Computed values

r2SCAN with HSE06 band edges predicts that Mg on In's site in InAlO3 (P63/mmc) (in the growth that favours it most) (remark: further charges may be stable) has a defect formation energy of the +1 charge state for EF at the valence band edge of 2.66 eV, a defect formation energy of the 0 charge state for EF at the valence band edge of 1.74 eV and a defect formation energy of the -1 charge state for EF at the valence band edge of 2.82 eV.
r2SCAN with HSE06 band edges gives a F substitutional on S in ZnMgSeS (R3m) (in the growth limit that most favours this defect) (remark: further charges may be stable) a defect formation energy of the +1 charge state for EF at the valence band edge of -0.28 eV, a defect formation energy of the 0 charge state for EF at the valence band edge of 2.25 eV and a defect formation energy of the -1 charge state for EF at the valence band edge of 4.67 eV.
r2SCAN with HSE06 band edges predicts that Sr vacancy in SrLaInO4 (Pca21) (in the growth that favours it most) has a defect formation energy of the +3 charge state for EF at the valence band edge of 1.59 eV, a defect formation energy of the -1 charge state for EF at the valence band edge of 4.58 eV and a defect formation energy of the -2 charge state for EF at the valence band edge of 5.84 eV.
r2SCAN+rVV10 with HSE06 band edges predicts that a Sn substitutional on In in In2CdGeAs4 (I-42m) (in the growth limit that most favours this defect) has a defect formation energy of the +1 charge state for EF at the valence band edge of -0.29 eV and a defect formation energy of the 0 charge state for EF at the valence band edge of 0.17 eV.
r2SCAN with HSE06 band edges gives a Se vacancy in GaAg2BSe4 (I-4) (in the growth limit that most favours this defect) a defect formation energy of the +2 charge state for EF at the valence band edge of 1.00 eV, a defect formation energy of the +1 charge state for EF at the valence band edge of 2.17 eV, a defect formation energy of the 0 charge state for EF at the valence band edge of 1.87 eV, a defect formation energy of the -1 charge state for EF at the valence band edge of 3.50 eV and a defect formation energy of the -2 charge state for EF at the valence band edge of 5.32 eV.
r2SCAN+rVV10 with HSE06 band edges gives a Br vacancy in C6H3N2SBr (P-1) (μi fixed by the host's decomposition phases) (remark: further charges may be stable) a defect formation energy of the 0 charge state for EF at the valence band edge of 2.38 eV and a defect formation energy of the -1 charge state for EF at the valence band edge of 5.62 eV.
r2SCAN with HSE06 band edges gives Cl on O's site in YBi(PO4)2 (I-4m2) (site 8i at 0.32 0 0.1, in the growth that favours it most) a defect formation energy of the +1 charge state for EF at the valence band edge of -0.55 eV, a defect formation energy of the 0 charge state for EF at the valence band edge of 3.76 eV and a defect formation energy of the -1 charge state for EF at the valence band edge of 7.03 eV.
r2SCAN+rVV10 with HSE06 band edges gives a La substitutional on Ba in GaYBa2Te5 (Cmc21) (at (0, 0.13, 0.36) on Wyckoff site 4a, growth optimized to form this defect) a defect formation energy of the +1 charge state for EF at the valence band edge of -0.80 eV and a defect formation energy of the 0 charge state for EF at the valence band edge of 0.27 eV.